Cu2SiSe2S in Cc by HSE06 hybrid DFT -> volume of the unit cell 474.7 Å³, number of atoms in the cell 24, volume per atom 19.78 Å³
rock-salt GeS in Fm-3m by PET-OMat-S (machine-learned potential) -> volume of the conventional unit cell 160.8 Å³, number of atoms in the cell 8, volume per atom 20.09 Å³
KLiZrF6 in P312 by DFT-LDA -> unit cell volume (Z = 1) 133.3 Å³
Ni7In2GaN2 in Amm2 by revTPSS -> cell volume 273.6 Å³, number of atoms in the cell 24
Bi2SnTe4 in R-3m by r2SCAN+rVV10 -> volume of the unit cell (hexagonal axes) 715.9 Å³, number of formula units Z 3
BaYLiSe3 in Cmcm by DFT (PBEsol) -> unit cell volume 614.8 Å³, number of formula units Z 4
Zn4Se2STe in Pmm2 by Stillinger-Weber (force field) -> conventional cell volume 188.4 Å³, number of atoms in the cell 8
Ag2Hg2GeO5 in C2 by r2SCAN+rVV10 -> unit-cell volume 299.6 Å³, number of formula units Z 2, volume per atom 14.98 Å³
PbB2SiO6 in R-3 by r2SCAN meta-GGA -> unit cell volume (hexagonal axes, Z = 3) 311.9 Å³, volume per atom 10.40 Å³
Na2AcYTe2S2 in P2/m by DFT (PBEsol) -> cell volume (8 atoms) 237.4 Å³
ZrHg in P4/mmm by DFT (PBEsol) -> unit cell volume 41.15 Å³, number of atoms in the cell 2
rhodium aluminide in P213 by HISS+SOC -> unit cell volume 107.9 Å³, number of atoms in the cell 8
RbPbI2Br in P4/mmm by PET-OMAD-S (machine-learned potential) -> volume of the unit cell 228.2 Å³, number of formula units Z 1
Sr2MoWO6 in P-1 by PET-MAD-S 1.6 (machine-learned potential) -> unit cell volume 125.8 Å³, number of formula units Z 1, volume per atom 12.58 Å³
Ca4HgO5 in I4/m by AM05 -> unit cell volume 276.4 Å³, number of atoms in the cell 20
mu-Ta7Ni6 by MACE-MPA-0 (machine-learned potential) -> volume of the unit cell (hexagonal axes) 570.6 Å³, number of atoms in the cell 39, volume per atom 14.63 Å³
Li5V3O8 in C2 by r2SCAN meta-GGA -> volume of the conventional unit cell (32 atoms) 271.7 Å³, volume per atom 8.490 Å³
bcc tungsten by DFT (PBE) -> unit-cell volume 32.29 Å³, number of atoms in the cell 2
Hf4PtPd in P4/mmm by r2SCAN meta-GGA -> conventional cell volume (6 atoms) 115.6 Å³
CoNiSi2 in Pmc21 by rev-vdW-DF2 -> cell volume 94.88 Å³, number of formula units Z 2, volume per atom 11.86 Å³
La3AlSe6 in Cmc21 by r2SCAN meta-GGA -> cell volume V 1186 Å³, number of formula units Z 4
Pb3Cl4Br2 in P-3m1 by DFT (PBEsol) -> volume of the unit cell (Z = 1) 262.1 Å³
Pd2P4S11O in P2 by MACE-MPA-0 (machine-learned potential) -> volume of the unit cell (Z = 1) 397.5 Å³
Ba2SrAg3In9 in Fmm2 by r2SCAN meta-GGA -> cell volume (60 atoms) 1664 Å³, volume per atom 27.74 Å³